Compound  Symmetry  Theory  Remark  Result
GaAl2N3  P-3m1  PET-OMat-S (machine-learned potential)  -  volume of the conventional unit cell (Z = 1) 53.07 Å³
Sn4SSeTe2  P2/m  PET-OMat-S (machine-learned potential)  -  volume of the conventional unit cell 235.8 Å³; number of atoms in the cell 8
Cu2Sb  P4/nmm  optB86b-vdW  -  volume of the conventional unit cell (6 atoms) 97.92 Å³
ZnP2  Pna2_1  PBEsol  -  volume of the conventional unit cell (12 atoms) 232.2 Å³; volume per atom 19.35 Å³
cubic HfO2  Fm-3m  r²SCAN+rVV10  -  volume of the conventional unit cell 128.5 Å³; number of atoms in the cell 12
CsLiZnSe2  I-4m2  rSCAN  -  volume of the conventional unit cell 259.5 Å³; number of formula units Z 2
ScMn6Ga4Sn2  P6/mmm  r²SCAN  -  volume of the conventional unit cell 213.8 Å³; number of atoms in the cell 13
Co4HfZrSi4  Cmmm  RPBE  -  volume of the conventional unit cell (20 atoms) 274.6 Å³
Fe4Co3  R-3m  MEAM (force field)  -  volume of the conventional unit cell (hexagonal axes) 244.1 Å³; number of formula units Z 3
NiFe3MoO8  Cm  r²SCAN+U  -  volume of the conventional unit cell 302.6 Å³; number of atoms in the cell 26
W5Ta4  C2/m  EAM (force field)  -  volume of the conventional unit cell 300.7 Å³; number of atoms in the cell 18
NbIr2Cu  P4/mmm  HISS  -  volume of the conventional unit cell 56.47 Å³; number of atoms in the cell 4; volume per atom 14.12 Å³
B2PN  I-42d  GFN1-xTB (tight binding)  -  volume of the conventional unit cell 138.9 Å³; number of formula units Z 4
Ga8P3Sb5  P3m1  r²SCAN  -  volume of the conventional unit cell 408.5 Å³; number of formula units Z 1
CsMgAgS2  Cmme  optPBE-vdW  -  volume of the conventional unit cell 561.3 Å³; number of atoms in the cell 20
Mg4Co2GeO8  P3m1  r²SCAN+U  -  volume of the conventional unit cell (45 atoms) 443.7 Å³; volume per atom 9.860 Å³
V2CoNi2Si4  P3m1  PBEsol  -  volume of the conventional unit cell (9 atoms) 118.9 Å³
BaFeSi4O10  P4/ncc  PBE  -  volume of the conventional unit cell 947.2 Å³; number of atoms in the cell 64; volume per atom 14.80 Å³
ordered Cd0.5Hg0.5Te  P-4m2  Stillinger-Weber (force field)  -  volume of the conventional unit cell (4 atoms) 135.4 Å³
Cs4BeAs2  R-3m  r²SCAN  -  volume of the conventional unit cell (hexagonal axes) 912.9 Å³; number of atoms in the cell 21
TiZnIn2  P4/mmm  PET-OMat-S (machine-learned potential)  -  volume of the conventional unit cell (4 atoms) 76.45 Å³
CoPd7  I4/mmm  r²SCAN  -  volume of the conventional unit cell (Z = 2) 233.7 Å³
YGa2  P6/mmm  PBE+D3  -  volume of the conventional unit cell 60.93 Å³; number of formula units Z 1
Sb3N5  Imm2  PET-OMat-S (machine-learned potential)  doubtful: it relaxed to a cell whose proportions differ from the given one's by over 8%  volume of the conventional unit cell (Z = 2) 223.4 Å³
Mo3CrC3  Pmm2  r²SCAN  -  volume of the conventional unit cell 299.3 Å³; number of atoms in the cell 28; volume per atom 10.69 Å³
N-phase NaNbO3  -  SevenNet-l3i5 (machine-learned potential)  -  volume of the conventional unit cell (hexagonal axes) 377.7 Å³; number of formula units Z 6
Ni2Te4Br  C2/m  r²SCAN+rVV10  -  volume of the conventional unit cell 335.4 Å³; number of atoms in the cell 14
La10Dy2Al3Sn  Pmm2  r²SCAN  -  volume of the conventional unit cell 490.7 Å³; number of formula units Z 1
Rb2PdSSe  Imm2  r²SCAN  -  volume of the conventional unit cell (Z = 2) 280.7 Å³
ZrCo5NiGe6  Cmm2  MACE-MPA-0 (machine-learned potential)  -  volume of the conventional unit cell (26 atoms) 348.9 Å³
K2SeCl8  C2/m  r²SCAN+rVV10  -  volume of the conventional unit cell (22 atoms) 631.6 Å³; volume per atom 28.71 Å³
Pt4Cu2InGa  I4/mmm  PET-OMat-S (machine-learned potential)  -  volume of the conventional unit cell 242.2 Å³; number of formula units Z 2